{"compound": "CdCuOS", "space_group": "P4/nmm", "system": "+1.5% biaxial (100) strain at constant perpendicular cell length", "method": "hybrid DFT (HSE06)", "lowest optical phonon frequency at Γ (imaginary shown as negative) [cm⁻¹]": -66.57}
{"compound": "GaAl3N2Sb2", "space_group": "P3m1", "method": "DFT (PBEsol)", "remark": "doubtful: it relaxed to a cell whose proportions differ from the given one's by over 8%; without LO-TO splitting", "maximum zone-center phonon frequency (no LO-TO splitting) [cm⁻¹]": 682}